Simulation summary

We ran r²SCAN on Ba2PuO2(AsO4)2 in C2/m and found that its effective mass of electrons is 9.80 m0.
We ran r2SCAN+rVV10 on PuTl₃S₃ in No. 11 and found that its effective mass of electrons is 0.35 m0.
We ran GLLB-SC on Föppl-structure lithium peroxide (-1.5% uniaxial strain along [1-100]) and found that its effective mass of electrons is 0.99 m0.
When TcRb₃O₄ in No. 121 (+2% uniaxial strain along [100]) is calculated with HSE, the effective mass of electrons is 1.46 m0.
We ran r2SCAN+rVV10 on NpTl₂Cl₆ in No. 14 and found that its effective mass of electrons is 13.00 m0.
When SrMnSe₂O₈ in No. 148 is calculated with r2SCAN+U, the effective mass of electrons is 0.50 m0.
When ordered CdTe₀.₂₅Se₀.₇₅ in No. 160 is calculated with r2SCAN+rVV10, the effective mass of electrons is 0.10 m0.
When Ba₃GaB₃O₉ in No. 148 is calculated with r²SCAN, the effective mass of electrons is 0.78 m0.
When AuSr₂AsO₆ in No. 12 is calculated with HSEsol, the effective mass of electrons is 2.86 m0.
When PuNa₂SbS₄ in No. 10 is calculated with r²SCAN, the effective mass of electrons is 13.00 m0.
When CsTl2PbBr5 in Immm is calculated with r2SCAN+rVV10, the effective mass of electrons is 0.35 m0.
We ran r²SCAN on LiKS in No. 194 and found that its effective mass of electrons is 0.38 m0.